{"compound": "La₂AgP₂O", "space_group": "C2/m, No. 12", "system": "300 K", "method": "r2SCAN meta-GGA", "cubic-to-harmonic force ratio in percent at classical thermal displacements": 17, "four-phonon scattering as a percentage of all scattering of heat-carrying phonons": 9, "coherences' conductivity κ_C as a percentage of total lattice thermal conductivity": 6}
{"compound": "SnBr₄ (tetrabromostannane)", "space_group": "P2₁/c, No. 14", "method": "r2SCAN+rVV10 shifted to the HSE06 gap", "direct absorption onset at α = 1 μm⁻¹ [eV]": 3.67, "theoretical absorption onset energy minus bandgap [eV]": 0.02, "direct absorption onset at α = 10 μm⁻¹ [eV]": 3.91, "direct absorption coefficient at 589 nm [per μm]": 0.00, "photovoltaic efficiency limit of a 0.5 μm film from direct optical transitions [%]": 0.6}
{"compound": "P2O5", "space_group": "Fdd2", "system": "at 600 K", "method": "r2SCAN meta-GGA", "v_median of heat carriers along the axis of smallest κ [km/s]": 1.8}
{"compound": "AuAsTe", "space_group": "Pca21", "method": "r2SCAN and r2SCAN+rVV10", "highest LO frequency of the IR-active modes [cm⁻¹]": 224}
{"compound": "RbWF₆ (rubidium hexafluorotungstate(V))", "space_group": "P1̄, No. 2", "method": "r2SCAN+U", "C11 [GPa]": 30.8, "C12 [GPa]": 12.5, "C13 [GPa]": 11.4, "C22 [GPa]": 26.9, "C23 [GPa]": 13.8, "C33 [GPa]": 26.0}
{"compound": "MoMnIrGe", "space_group": "F4̄3m, No. 216", "method": "DFT-LDA", "heat of formation [eV atom⁻¹]": -0.12}
{"compound": "ZnV₂O₂F₈", "space_group": "P1̄, No. 2", "method": "r2SCAN+rVV10", "principal EFG component V_zz at the Zn site [×10²¹ V/m²]": -0.92, "asymmetry parameter η of the Zn EFG tensor": 0.44, "magnitude of C_Q(Zn) [MHz]": 2.71, "highest nuclear quadrupole resonance frequency of zinc [MHz]": 0.784, "principal EFG component V_zz at the V site [×10²¹ V/m²]": -2.68, "asymmetry parameter η of the V EFG tensor": 0.74}
{"compound": "LiSr₃SbO₆", "space_group": "R3̄c, No. 167", "method": "r2SCAN meta-GGA", "rms vibrational amplitude of lithium along a single axis at T = 298 K [angstrom]": 0.182, "rms vibrational amplitude of strontium along a single axis at T = 298 K [angstrom]": 0.078, "rms vibrational amplitude of antimony along a single axis at T = 298 K [angstrom]": 0.059, "rms vibrational amplitude of oxygen along a single axis at T = 298 K [angstrom]": 0.097}
{"compound": "Rb₂PdS₂", "space_group": "Immm, No. 71", "method": "r2SCAN+D3(BJ)", "lowest optical-branch frequency at the BZ center (negative for an imaginary mode) [cm⁻¹]": 62.18, "mean electronic dielectric constant ε_∞": 5.141, "static refractive index n(0) averaged over directions": 2.267}
{"compound": "Ca3RhBi3", "space_group": "Cmce", "method": "r2SCAN meta-GGA", "net magnetization [Bohr magnetons per atom]": 0.00}
{"compound": "Sc₂Mn₂Ni₁₅", "space_group": "R3̄m, No. 166", "method": "r2SCAN meta-GGA", "ρλ product along the least favorable axis [×10⁻¹⁶ Ω m²]": 15.8, "current spin polarization [%]": 42}
{"compound": "AgScW₂O₈", "space_group": "C2/c, No. 15", "method": "r2SCAN meta-GGA", "mean on-site interatomic force constant (IFC) for Ag [N/m]": 70, "mean on-site interatomic force constant (IFC) for Sc [N/m]": 206, "mean on-site interatomic force constant (IFC) for W [N/m]": 743, "mean on-site interatomic force constant (IFC) for O [N/m]": 249}
{"compound": "amorphous Sb36Ge14Te50", "method": "r2SCAN+rVV10", "remark": "a learned potential made the glass; its conductivities tend to be high", "Cahill-Pohl minimum thermal conductivity at room temperature [W/mK]": 0.25, "Cahill–Pohl κ_min(T → ∞) [W/mK]": 0.26, "longitudinal acoustic (LA) sound velocity v_LA [km/s]": 2.33, "transverse elastic wave velocity [km/s]": 1.25}
{"compound": "Co₃Rh₂Ir₄", "space_group": "C2/m, No. 12", "method": "r2SCAN meta-GGA", "shear elastic modulus [GPa]": 148, "Young modulus [GPa]": 378, "lateral contraction ratio ν": 0.28, "theoretical density [g/cm³]": 16.2, "bulk modulus B [GPa]": 281, "A^U": 0.71}
{"compound": "Rb₂LiLuF₆", "space_group": "Fm3̄m, No. 225", "method": "PET-MAD-S 1.6 (machine-learned potential)", "Voigt–Reuss–Hill shear modulus [GPa]": 22.76, "Hill-averaged Young's modulus [GPa]": 58.61, "elastic stiffness c11 [GPa]": 64.70, "elastic stiffness c12 [GPa]": 36.61, "elastic stiffness c44 [GPa]": 31.46, "polycrystalline Poisson's ratio ν (Hill average)": 0.287}
{"compound": "CrPTeS₃", "space_group": "C2/m, No. 12", "method": "r2SCAN+rVV10", "electron effective mass along a [m_0]": 0.39, "conduction-band effective mass along b [m_0]": 0.71, "effective electron mass in the c direction [m_0]": 6.2}